[G0W0 from HSE06] Fe₆GeO₈ [R3̄], start: HSE06: band gap by G0W0 from HSE06 = 2.80 eV, least direct gap within one spin by G0W0 from HSE06 = 2.88 eV, splitting of the conduction edge between the spins by G0W0 from HSE06 = 0.09 eV, splitting of the valence edge between the spins by G0W0 from HSE06 = 0.00 eV